Cr2SeTe (space group P3m1) was studied in MACE-MPA-0 (machine-learned potential) (remark: not the ground state), where its unit cell volume equals 85.40 Å³ and its number of formula units Z equals 1.
SnGeSb (space group P3̄m1, #164) was studied in PBEsol, where its unit cell volume (Z = 2) equals 198.9 Å³ and its volume per atom equals 33.16 Å³.
α-calcium hydride was studied in PBE+D3(BJ), where its unit cell volume (12 atoms) equals 136.1 Å³.
TaRh2 (space group Cmcm) was studied in PBEsol, where its unit cell volume (12 atoms) equals 177.2 Å³ and its volume per atom equals 14.77 Å³.
Within r2SCANh, Pb4La4Ti7O24 (space group P3) is found to have a unit cell volume of 476.2 Å³, a number of atoms in the cell of 39 and a volume per atom of 12.21 Å³.
ScAgGe₂ (space group P4/nmm, #129) was studied in PBEsol, where its unit cell volume (Z = 2) equals 140.5 Å³ and its volume per atom equals 17.56 Å³.
Within PET-OMat-S (machine-learned potential), GdB₃O₆ (gadolinium metaborate) (space group C2/c, #15) is found to have a unit cell volume (40 atoms) of 404.8 Å³.
Within PET-OMat-S (machine-learned potential), TiNi₂Zn (space group Pmmm, #47) is found to have a unit cell volume of 51.23 Å³ and a number of atoms in the cell of 4.